Simulation summary

Within r2SCAN+rVV10, GePb₃Se₄ in R3m, no. 160 is found to have an electron band mass of 0.17 m_0. Within LAK, the tin tantalum oxide Sn₂Ta₂O₇ in C2/m, no. 12 is found to have an electron band mass of 1.16 m_0. Within r2SCAN+rVV10, Rb3DyHo2S6 in C2/m is found to have an electron band mass of 0.53 m_0. KCuPdSe5 in P21/m was studied in DFT (r2SCAN), where its electron band mass equals 1.70 m_0. Within DFT-PBEsol, B4As3P in P-43m is found to have an electron band mass of 0.30 m_0. iron phosphate in C2, no. 5 was studied in DFT-PBEsol (remark: doubtful), where its electron band mass equals 5.27 m_0. Within r2SCAN+rVV10, C13H9AuCl3N in P-1 is found to have an electron band mass of 1.20 m_0. Within hybrid DFT (HSE06), Pb₂S₂SeSn in P3m1, no. 156 (remark: doubtful) is found to have an electron band mass of 0.14 m_0. ZrHSeI in R3m was studied in r2SCAN+rVV10, where its electron band mass equals 0.88 m_0.